Simulation summary

* cubic CuIr2Te4 (space group Fd-3m): r²SCAN (remark: metallic, and in good metals electrons carry most of the heat) B/G 2.92, longitudinal sound velocity 3.67 km s⁻¹, shear sound velocity 1.78 km s⁻¹, mean acoustic wave velocity 2.00 km s⁻¹, Debye temp. 206 K, amorphous limit of the lattice thermal conductivity 0.48 W/(m·K)
* monoclinic Ca(SCN)2 (space group C2/c), europium dopant on a calcium site (Eu_{Ca}), chemical potentials set by the host's decomposition products: r²SCAN with HSE06 band edges ΔHf (EF = E_VBM + Eg/2) 0.03 eV